{"compound": "Bi3Ni", "space_group": "Im-3", "method": "r2SCAN+rVV10", "shortest Ni–Bi distance [Å]": 2.64}
{"compound": "LiSm3SiSe4S3", "space_group": "P63", "method": "DFT-HSE06", "remark": "4f levels left out", "calculated direct band gap [eV]": 2.50}
{"compound": "Ge3SeS2", "space_group": "P21/m", "system": "S vacancy, site 2e at 0.73 0.25 0.95", "method": "r2SCAN+rVV10 with HSE06 band edges", "remark": "further charges may be stable", "no-phonon line energy for hole trapping by the defect in charge state -1 [eV]": 0.49, "d_FC (hole capture, initial charge state -1) [eV]": 0.26}
{"compound": "ordered CsGdSe1.5S0.5", "space_group": "P3m1", "method": "DFT-HSE06", "calculated direct band gap [eV]": 2.63}
{"compound": "MnUO4", "space_group": "Cmmm", "method": "r2SCAN+U", "effective density of states for holes at room temperature [cm⁻³]": 5.5e+19, "spacing between the uppermost valence band and the next one of like spin [eV]": 1.15, "separation of the valence-band edges of the two spin channels [eV]": 1.48}
{"compound": "CaFeO2Cl", "space_group": "C2/m", "method": "r2SCAN+U", "spacing between the uppermost valence band and the next one of like spin [eV]": 0.38}
{"compound": "fergusonite yttrium niobate", "space_group": "C2/c", "method": "DFT-r2SCAN", "heat of formation [eV/atom]": -3.46}
{"compound": "LuZnSn2", "space_group": "P4/nmm", "method": "DFT-r2SCAN", "plasma frequency along the a axis [eV]": 6.1, "c-axis plasma frequency [eV]": 4.4}
{"compound": "Cu2GeO4", "space_group": "Fddd", "system": "(110) in-plane biaxial strain of +1%", "method": "DFT-PBEsol", "remark": "doubtful: it relaxed to a cell whose proportions differ from the given one's by over 8%", "lowest optical-branch frequency at the BZ center (negative for an imaginary mode) [cm^-1]": 95.52}
{"compound": "CsO6Pa2", "space_group": "Fd-3m", "method": "DFT-r2SCAN", "L* (CIELAB colour)": 27, "CIELAB red-green coordinate a*": 4, "b* coordinate in CIELAB colour space": -9, "C*": 9}
{"compound": "RhRuSe4Ti", "space_group": "Cm", "method": "DFT-r2SCAN", "heat of formation [eV/atom]": -0.74}
{"compound": "Ni2B", "space_group": "I4/mcm", "system": "at 300 K", "method": "DFT-r2SCAN", "cutoff frequency for 50% of the phonon heat transport [cm^-1]": 124, "cutoff frequency for 90% of the phonon heat transport [cm^-1]": 240}
{"compound": "Cu2O5Sr2", "space_group": "Ima2", "method": "DFT-r2SCAN", "total magnetic moment per atom [μ_B/atom]": 0.00}
{"compound": "C10H2I2O2S2", "space_group": "P21/c", "system": "under 3 GPa pressure", "method": "HSE12", "calculated band gap [eV]": 1.32}
{"compound": "Ca2InPd", "space_group": "P4/mmm", "method": "DFT-HSE06", "remark": "doubtful: it includes the strain energy of another functional's geometry", "heat of formation [eV/atom]": -0.59}
{"compound": "B6As", "space_group": "R-3m", "system": "holes", "method": "r2SCAN+SOC", "S (900 K, doping 1e+18 cm⁻³) [μV K⁻¹]": 816, "S (900 K, doping 1e+19 cm⁻³) [μV K⁻¹]": 618, "S (900 K, doping 1e+20 cm⁻³) [μV K⁻¹]": 421, "S (900 K, doping 1e+21 cm⁻³) [μV K⁻¹]": 232}
{"compound": "non-crystalline Ge33Te61Se6", "method": "r2SCAN+rVV10", "remark": "a learned potential made the glass", "harmonic phonon specific heat at 100 K [J/(g K)]": 0.184, "harmonic phonon specific heat at 150 K [J/(g K)]": 0.208, "harmonic phonon specific heat at 200 K [J/(g K)]": 0.218, "harmonic phonon specific heat at 250 K [J/(g K)]": 0.224, "harmonic phonon specific heat at room temperature [J/(g K)]": 0.227, "harmonic phonon specific heat at 400 K [J/(g K)]": 0.230}
{"compound": "KVO2(SO4)", "space_group": "P212121", "method": "DFT-r2SCAN", "EFG tensor eigenvalue V_zz for K [×10²¹ V/m²]": -0.85, "η_Q(K)": 0.73, "unsigned quadrupole coupling constant (QCC) of K [MHz]": 1.24, "highest K NQR frequency [MHz]": 0.673, "EFG tensor eigenvalue V_zz for V [×10²¹ V/m²]": 4.11, "η_Q(V)": 0.36}
{"compound": "Sr2LaGaO5", "space_group": "Fmmm", "system": "Mg on La's site, in the growth that favours it most", "method": "r2SCAN with HSE06 band edges", "midgap formation energy [eV]": 0.28}
{"compound": "CaCuAl", "space_group": "I4/mmm", "method": "PET-OMat-S (machine-learned potential)", "bulk modulus B [GPa]": 47}
{"compound": "CaO6SeSn", "space_group": "P312", "method": "DFT-PBEsol", "lowest optical-branch frequency at the BZ center (negative for an imaginary mode) [cm^-1]": 124.6, "ε_∞ (isotropic average)": 3.739, "directionally averaged long-wavelength refractive index": 1.934}
{"compound": "thallium chlorate", "space_group": "R3m", "method": "DFT-r2SCAN", "C11 [GPa]": 44.8, "C12 [GPa]": 20.0, "C13 [GPa]": 18.1, "C33 [GPa]": 23.5, "C44 [GPa]": 12.1, "C14 [GPa]": -1.1}
{"compound": "Y2Ti2O5S2", "space_group": "I4/mmm", "system": "holes", "method": "HSE06+SOC", "S (900 K, doping 1e+18 cm⁻³) [μV K⁻¹]": 689, "S (900 K, doping 1e+19 cm⁻³) [μV K⁻¹]": 492, "S (900 K, doping 1e+20 cm⁻³) [μV K⁻¹]": 301, "S (900 K, doping 1e+21 cm⁻³) [μV K⁻¹]": 156}
{"compound": "GaTi3Zn2", "space_group": "P4/mmm", "system": "(001) in-plane biaxial strain of +1.5%", "method": "DFT-HSE06", "lowest optical-branch frequency at the BZ center (negative for an imaginary mode) [cm^-1]": 104.7}
{"compound": "Y3Ag3TiS8", "space_group": "R-3m", "method": "r2SCAN+SOC", "remark": "The undoped crystal's own electrons and holes change the coefficient by 10 μV/K or more up to 10¹⁹ per cm³ at 900 K, and the second set's often at heavier doping and lower temperature too. Those values hang on the gap, and on giving electrons and holes the same relaxation time. r2SCAN usually makes a gap too narrow. HSE06 gives these bands a gap of 1.70 eV", "Seebeck tensor component S_aa at 600 K without doping [μV K⁻¹]": 477, "Seebeck tensor component S_aa at 900 K without doping [μV K⁻¹]": 386, "undoped c-axis Seebeck coefficient at 600 K [μV K⁻¹]": 708, "undoped c-axis Seebeck coefficient at 900 K [μV K⁻¹]": 526}
{"compound": "InMg2O6Sb", "space_group": "R3", "system": "uniaxially strained by -1% along [0001]", "method": "DFT-HSE06", "lattice parameter along the a axis [Å]": 5.255, "unit-cell parameter c [Å]": 13.96, "crystal density [g/cm³]": 5.691, "average nearest-neighbor distance [Å]": 2.010, "minimum distance from In to its nearest neighbors [Å]": 2.098, "longest In bond length in the first coordination shell [Å]": 2.258, "lab value": "unstrained InMg2O6Sb (rhombohedral Mg3TeO6 type, R-3): density = 5.43 g/cm³ (X-ray density)"}
{"compound": "Au12MgPd3", "space_group": "P4/mmm", "method": "DFT-r2SCAN", "Fermi-level density of states g(E_F) in the presence of SOC [per eV per atom]": 0.33}
{"compound": "Cu2GaMnSe4", "space_group": "I-4", "method": "DFT-HSE06", "calculated energy gap for one spin direction [eV]": 2.52}
{"compound": "NaCl-type cesium fluoride", "system": "uniaxial strain ∥ [001]: +1.6%, transverse dimensions constant", "method": "rSCAN", "calculated smallest valence-to-conduction band gap at the same k-point [eV]": 6.174}
{"compound": "NaO6Sr2W", "space_group": "P21/c", "method": "DFT-r2SCAN", "unsigned quadrupole coupling constant (QCC) of Sr [MHz]": 26.2, "highest Sr NQR frequency [MHz]": 4.36, "EFG tensor eigenvalue V_zz for W [×10²¹ V/m²]": 8.66, "η_Q(W)": 0.73}
{"compound": "CaOSnSr2", "space_group": "P4/mmm", "method": "r2SCAN+rVV10", "R at λ = 450 nm [%]": 35, "R at λ = 550 nm [%]": 34, "R at λ = 633 nm [%]": 34, "R at λ = 650 nm [%]": 34}
{"compound": "TaN(11-20) (P-62m)/cubic CaTe(100) interface", "method": "r2SCAN+rVV10", "minimum distance across the interface d_min [Å]": 2.42}